Simulation summary

With vdW-DF, we obtain for HgMgNa₂F₆ (R3) (R3 order with 50% unlike pairs) (remark: doubtful: it includes the strain energy of another functional's geometry) a relative energy taking the R3 atomic ordering with 100% unlike-species pairs as zero of 4.921 meV/atom.